Computed values

[CHGNet 0.3.0+D3(BJ) (machine-learned potential)] CdSe2O5 in C2/c: cell volume = 466.4 Å³, number of atoms in the cell = 32, volume per atom = 14.58 Å³
[r²SCAN+rVV10] tetragonal WBaO4: volume of the conventional unit cell (24 atoms) = 397.4 Å³
[GGA-PBE] pyrite-type PdSe2: unit cell volume (Z = 4) = 246.2 Å³
[GGA-PBEsol] Co12W2NbTa in #42: volume of the unit cell = 731.5 Å³, number of formula units Z = 4, volume per atom = 11.43 Å³
[optB86b-vdW] PbHSeBr in #12: unit cell volume = 408.0 Å³, number of atoms in the cell = 16
[r²SCAN+rVV10] Ca3SbN in #194: volume of the unit cell (Z = 4) = 461.8 Å³
[PET-OMat-S (machine-learned potential)] AlIn2Sc2N5 in #107: conventional cell volume (20 atoms) = 233.6 Å³
[r²SCAN] SnCa3Se4 in #221: cell volume V (Z = 1) = 213.6 Å³, volume per atom = 26.70 Å³